[DFT (r2SCAN)] PdCu3Zn (space group C2/m): principal EFG component Vzz at the Pd site = -3.27 ×10²¹ V/m², EFG asymmetry parameter η at the Pd site = 0.01, unsigned quadrupole coupling constant (QCC) of Pd = 52.2 MHz, highest nuclear quadrupole resonance frequency of palladium = 15.7 MHz, principal EFG component Vzz at the Zn site = 2.93 ×10²¹ V/m², EFG asymmetry parameter η at the Zn site = 0.01
[hybrid DFT (HSE06)] La2ZnO4 (space group Pnma): magnetic moment = 0.0 μB per atom
[HSEsol] MgCd15Zn16Te31S (space group Cm): formation energy = -0.6 eV per atom
[hybrid DFT (HSE06)] TlHgNpBr6 (space group P312): calculated minimum vertical gap between the valence and conduction bands = 1.82 eV
[MACE-MPA-0 (machine-learned potential)] Pd2Sn3 (space group P-3m1): formation energy = -0.4 eV per atom
[DFT (r2SCAN)] Y2RuPtAl4 (space group Amm2): interband contribution to ε2 at 3 eV = 13, interband contribution to ε2 at 5 eV = 7.7
[SevenNet-0 (machine-learned potential)] SnHfSi2O7 (space group C2) (remark: without LO-TO splitting): highest Γ-point phonon frequency = 950 1/cm
[r²SCAN+SOC] PtAu (space group P-3m1): average volume per atom = 16 Å3/atom
[r²SCAN+SOC] SrSnSe2 (space group Cm), n-type carriers (remark: The undoped crystal's own electrons and holes change the coefficient by 10 μV/K or more up to 10¹⁸ per cm³ at 600 K and up to 10¹⁹ at 900 K, and the second set's often at heavier doping and lower temperature too. Those values hang on the gap, and on giving electrons and holes the same relaxation time. r2SCAN usually makes a gap too narrow. HSE06 gives these bands a gap of 0.62 eV): peak thermoelectric power factor per relaxation time at 300 K = 5.4 ×10¹⁰ W/(m K² s), peak thermoelectric power factor per relaxation time at 600 K = 24 ×10¹⁰ W/(m K² s), peak thermoelectric power factor per relaxation time at 900 K = 54 ×10¹⁰ W/(m K² s)
[r²SCAN+SOC] SrAg2F8 (space group I422), hole-type charge carriers: peak thermoelectric power factor per relaxation time at 300 K = 12 ×10¹⁰ W/(m K² s), peak thermoelectric power factor per relaxation time at 600 K = 23 ×10¹⁰ W/(m K² s), peak thermoelectric power factor per relaxation time at 900 K = 25 ×10¹⁰ W/(m K² s)
[HSE06+SOC] Au3P11 (space group Cm), electrons: Seebeck coefficient (1e+18 cm⁻³ doping, 300 K) = -520 μV/K, Seebeck coefficient (1e+19 cm⁻³ doping, 300 K) = -325 μV/K, Seebeck coefficient (1e+20 cm⁻³ doping, 300 K) = -151 μV/K, Seebeck coefficient (1e+21 cm⁻³ doping, 300 K) = -40 μV/K
[r²SCAN+rVV10] Rb3Sc3PaTe8 (space group R-3m): occupation n_5s per Te atom = 1.8, centre of gravity of the occupied Te 5s states with respect to the top of the valence band = -10.96 eV, occupation n_5p per Te atom = 4.7, centre of gravity of the occupied Te 5p states with respect to the top of the valence band = -2.58 eV
[DFT (r2SCAN)] Ra2PbTiO6 (space group P4mm): magnetic moment = 0.0 μB per atom
[DFT (r2SCAN)] Sc2MgPd (space group P4/mmm): avg. Bader vol. (Sc) = 13.9 Å^3, avg. Bader vol. (Mg) = 22.2 Å^3, avg. Bader vol. (Pd) = 31.9 Å^3
[DFT (r2SCAN)] Pa2ZrN3 (space group P63/mmc), (10-10) surface: Ead (intact N2, r2SCAN) = -3.89 eV
[DFT (r2SCAN)] TiAlGe (space group Cmcm): rigidity modulus = 83 GPa, Young's modulus of elasticity = 202 GPa
[HSE06+SOC] In2Ga3As3S3 (space group Pmm2), holes: peak thermoelectric power factor per relaxation time at 600 K = 14 ×10¹⁰ W/(m K² s), peak thermoelectric power factor per relaxation time at 900 K = 24 ×10¹⁰ W/(m K² s)
[DFT (r2SCAN)] Mg2Rh3Ge (space group P-3m1): interband contribution to ε2 at 3 eV = 12, interband contribution to ε2 at 5 eV = 7.4
[DFT (PBEsol)] Fe2Pt3Pd7 (space group C2/m), cell parameters taken from Fe2Pt3Ni7: N(E) within ~0.4 eV of EF = 0.914 states/eV per atom, spin polarisation near the Fermi level = -17.94 %, GH = 157.8 GPa, VRH-averaged elastic modulus E = 430.6 GPa, largest local spin magnetic moment μ_spin = 2.988 μB, Poisson's ratio (Hill) = 0.364
[r²SCAN+SOC] Cs2SnI6 (space group Fm-3m), holes (remark: The undoped crystal's own electrons and holes change the coefficient by 10 μV/K or more up to 10¹⁸ per cm³ at 300 K, up to 10¹⁹ at 600 K and up to 10²⁰ at 900 K, and the second set's often at heavier doping and lower temperature too. Those values, of which some even have their sign reversed, hang on the gap, and on giving electrons and holes the same relaxation time. r2SCAN usually makes a gap too narrow. HSE06 gives these bands a gap of 0.64 eV): peak thermoelectric power factor per relaxation time at 300 K for a thermopower magnitude of 100 μV/K or more = 7.6 ×10¹⁰ W/(m K² s)
[r²SCAN+rVV10] C5H9CuNO5 (space group P-1): calculated minimum vertical gap between the valence and conduction bands = 1.48 eV
[DFT (r2SCAN)] Er2MoO6 (space group P2/c): D_calc = 8.08 g/cc
[HSE06+SOC] InGa2N3 (space group Cc), hole-type charge carriers: peak thermoelectric power factor per relaxation time at 300 K = 20 ×10¹⁰ W/(m K² s), peak thermoelectric power factor per relaxation time at 600 K = 55 ×10¹⁰ W/(m K² s), peak thermoelectric power factor per relaxation time at 900 K = 86 ×10¹⁰ W/(m K² s)
[r²SCAN+rVV10] Ag2InAlSe4 (space group I-4): unsigned quadrupole coupling constant (QCC) of Al = 0.489 MHz, highest nuclear quadrupole resonance frequency of aluminum = 0.147 MHz, principal EFG component Vzz at the Se site = -13.4 ×10²¹ V/m², EFG asymmetry parameter η at the Se site = 0.97
[r²SCAN+rVV10] Tl2CeSb2S6 (space group C2/m): energy above the convex hull = 68 meV atom⁻¹, cohesive energy Ec = 3.81 eV per atom, D_calc = 5.33 g/cc, DFT+SOC formation energy = -0.771 eV per atom
[DFT (r2SCAN)] Pb2PtNpO6 (space group C2/m): energy separation to the next valence band of the same spin = 0.19 eV
[r²SCAN with HSE06 band edges] Mg2SnSiP4 (space group I-4), phosphorus vacancy, at the chemical potential limit most favorable to the defect: formation energy at the VBM for charge state +3 = 0.95 eV, formation energy at the VBM for charge state +2 = 1.03 eV, formation energy at the VBM for charge state +1 = 1.16 eV, formation energy at the VBM for charge state 0 = 2.37 eV, formation energy at the VBM for charge state -1 = 3.98 eV, formation energy at the VBM for charge state -2 = 6.66 eV
[r²SCAN+rVV10] C14H4N4O2S2 (space group P21/c): energy above the convex hull = 292 meV atom⁻¹, cohesive energy Ec = 5.68 eV per atom, D_calc = 1.88 g/cc
[r²SCAN+rVV10 and r²SCAN] AgCN (silver(I) cyanide) (space group R3m): electron Fröhlich parameter αe = 2.53, electron polaron binding energy Ep = 55 meV, electron polaron effective mass = 1.0 m0, hole polaron coupling constant (Froehlich alpha) = 3.57, Eb (hole polaron) = 78 meV, polaron mass for holes = 2.9 m0
[DFT (r2SCAN)] CsH2PO4 (space group P21/m): elastic stiffness constant C33 = 38.1 GPa, elastic stiffness constant C44 = 10.6 GPa, elastic stiffness constant C66 = 9.2 GPa
[DFT (PBEsol)] Co2GeS4 (space group I-42m): formation energy = -0.3 eV per atom
[r²SCAN+rVV10 shifted to the HSE06 gap] BaCaAg2Sb2 (space group P-3m1): n(E ⊥ c) at 589 nm = 4.70, refractive index along the c axis at 589 nm = 4.38